DFT results

Hf₃Mn₃Ge₂Si (P6̄2m, #189) by DFT (r2SCAN) -> shear modulus G 90.0 GPa, E 221 GPa, Poisson's ratio 0.23, theoretical density 9.96 g/cc, incompressibility K 136 GPa, universal anisotropy factor A_U 0.22
magnesium hexafluorostannate (P312, #149) by DFT (r2SCAN) -> bulk modulus divided by modulus of rigidity 1.46, speed of sound (longitudinal) 4.88 km/s, transverse sound velocity 2.92 km/s, mean acoustic wave velocity 3.23 km/s, Debye temperature (Θ_D) 415 K, amorphous limit of the lattice thermal conductivity 1.1 W/mK
YScAu2Ge2 (P3m1) by DFT-PBEsol (remark: doubtful: the average over energy may be far from the value at the Fermi level itself, and can even change the other way) -> density of states within about 0.4 eV of the Fermi energy 0.350 states/eV per atom
ordered Cd₀.₆Zn₀.₂Hg₀.₂Se₀.₈Te₀.₂ (Cm, #8) by DFT-PBEsol -> formation energy per atom -0.47 eV/atom
Sr₂CuAgN (P4/mmm, #123) by DFT (r2SCAN) -> unscreened Drude plasma energy 4.01 eV, minimum unscreened ħω_p over polarizations 3.30 eV, position of the lowest plasmon resonance 8.70 eV, solar-weighted absorptance of an optically thick sample 56 %, visible light transmission (VLT) through a 10 nm film 42 %, bandwidth of hyperbolic dispersion 0.00 eV
Na₂BaOsO₅ (Immm, #71) by r²SCAN shifted to the HSE06 gap -> calculated absorption edge offset above E_g 0.31 eV, photon energy at which the direct absorption coefficient reaches 10 μm⁻¹ 1.78 eV, linear absorption coefficient (direct transitions, 589 nm) 0.00 per μm, theoretical maximum power conversion efficiency of a 0.5 μm thick solar cell from direct absorption 19.2 %
Co(H₂SeO₃)₂Cl₂·2H₂O (P2₁/c, #14) by r²SCAN+U+rVV10 -> distance to the convex hull 0.0 meV/atom, theoretical density 3.04 g/cc
Ruddlesden-Popper K₃Mn₂F₇ by derived from the RPA on the spins' coupling (on r²SCAN+U's orbitals) -> E_FM − E_AFM for the lowest antiparallel configuration (RPA) 23 meV per magnetic atom
K3LiCu2F9 (P-3m1) by r²SCAN shifted to the HSE06 gap -> photon energy at which the direct absorption coefficient reaches 10 μm⁻¹ 1.11 eV
Sr₂ZnAs₂ (Cmc2₁, #36) by HSE06 + spin-orbit coupling -> intrinsic S at T = 600 K (DOS scattering model) -882 μV/K, intrinsic S at T = 900 K (DOS scattering model) -592 μV/K
Sc₄HfP₅ (Immm, #71) by DFT (r2SCAN) -> lightness (L*) 70, CIELAB a* (+ red, − green) -2, CIE b* 0.00, CIELAB chroma 2
ordered Ge₀.₉Si₀.₁ (I4̄m2, #119) by DFT (r2SCAN) -> incompressibility 74 GPa